First-principles data

Formula  Space group  Case  Functional  Remark  Result
monoclinic zirconia  -  Sr substituting for Zr neighboring Ti substituting for Zr (Sr_Zr–Ti_Zr)  r2SCAN  -  metastable ε(-1/-2) − Ev 0.61 eV
BiScTe3  R3m  electrons  r2SCAN + SOC  The undoped crystal's own electrons and holes change the coefficient by 10 μV/K or more up to 10¹⁹ per cm³ at 300 K, up to 10¹⁹ at 600 K and up to 10²⁰ at 900 K, and the second set's often at heavier doping and lower temperature too. Those values, of which some even have their sign reversed, hang on the gap, and on giving electrons and holes the same relaxation time. r2SCAN usually makes a gap too narrow. HSE06 gives these bands a gap of 0.02 eV  maximum S²σ/τ at 300 K for abs(S) ≥ 100 μV/K 2.0 ×10¹⁰ W/(m K² s)
RbSb2O4(PO4)  C2/c  -  r2SCAN  -  principal EFG component Vzz at the Rb site 6.13 ×10²¹ V/m²; (Vxx − Vyy)/Vzz at the Rb site 0.73; magnitude of the Rb quadrupole coupling constant 19.8 MHz; highest Rb NQR frequency 10.7 MHz; principal EFG component Vzz at the P site 1.04 ×10²¹ V/m²; (Vxx − Vyy)/Vzz at the P site 0.86
RuAsTe  P21/c  -  r2SCAN  without LO-TO splitting  highest phonon wavenumber at q = 0 (without LO–TO splitting) 264 cm^-1
CaGaAlTe4  P4/nbm  -  PBEsol  doubtful  relative permittivity εr (electronic contribution, averaged over directions) 9.920; static refractive index n(0) averaged over directions 3.150
MoTeSe  R3m  -  r2SCAN+rVV10  -  shear modulus μ 30.2 GPa; Young's modulus E 74.2 GPa; Poisson's ratio ν 0.23; theoretical density 7.26 g cm⁻³; modulus of hydrostatic compression 36.3 GPa; universal elastic anisotropy (AU) 3.2
ZnPd3O6  Cmmm  -  r2SCAN  -  energy above the hull (EAH) 0.0 meV atom⁻¹; cohesion energy 3.85 eV per atom; theoretical density 7.28 g cm⁻³
SmPtP  P-6m2  -  r2SCAN  -  ħω_p 3.89 eV; RMS Fermi velocity 5.10 ×10⁵ m/s; ρλ 19.0 ×10⁻¹⁶ Ω m²; smallest intraband plasma frequency 3.69 eV; maximum Drude plasma frequency 3.98 eV; resistivity–mean free path product along the best axis 16.5 ×10⁻¹⁶ Ω m²
zinc-blende ZnTe(111)B on a rhombohedral Bi4Te3(10-14) substrate  -  -  r2SCAN+rVV10  -  interface separation energy 0.572 J m⁻²; minimum distance across the interface d_min 2.66 angstrom; interface dipole potential step ΔV 1.10 eV
lithium tartrate (C4H4Li2O6)  C2  -  HSE06  -  theoretical minimum vertical gap between the valence and conduction bands 6.50 eV; theoretical band gap with SOC 6.33 eV
MgLa2Ni4Ge3  P-4m2  neutral Ge vacancy (4-fold site), 30-atom cell  r2SCAN  -  DOS within ~0.4 eV of EF 0.739 states/eV per atom
Na3Cr3GeSe8  R-3m  -  r2SCAN  -  density of states effective mass for electrons 0.46 m_0; NC (300 K) 7.9e+18 cm⁻³; energy separation to the next conduction band of the same spin 0.90 eV; hole effective mass 0.98 m_0; hole DOS effective mass 1.9 m_0; hole effective density of states (Nv) at 300 K 6.4e+19 cm⁻³